First-principles data

[HSE06 + SOC] monoclinic Bi2P4O13 (C2/c, monoclinic), mobile electrons: thermopower at 900 K for a doping level of 1e+18 cm⁻³ = -751 μV K⁻¹, thermopower at 900 K for a doping level of 1e+19 cm⁻³ = -552 μV K⁻¹, thermopower at 900 K for a doping level of 1e+20 cm⁻³ = -354 μV K⁻¹, thermopower at 900 K for a doping level of 1e+21 cm⁻³ = -158 μV K⁻¹
[HSE06 + SOC] monoclinic SnCa5Te6 (C2/m, monoclinic), mobile electrons: thermopower at 900 K for a doping level of 1e+18 cm⁻³ = -624 μV K⁻¹, thermopower at 900 K for a doping level of 1e+19 cm⁻³ = -427 μV K⁻¹, thermopower at 900 K for a doping level of 1e+20 cm⁻³ = -234 μV K⁻¹, thermopower at 900 K for a doping level of 1e+21 cm⁻³ = -75 μV K⁻¹
[HSE06 + SOC] β-indium monoselenide (P6_3/mmc, hexagonal), mobile electrons: thermopower at 900 K for a doping level of 1e+18 cm⁻³ = -381 μV K⁻¹, thermopower at 900 K for a doping level of 1e+19 cm⁻³ = -195 μV K⁻¹, thermopower at 900 K for a doping level of 1e+20 cm⁻³ = -84 μV K⁻¹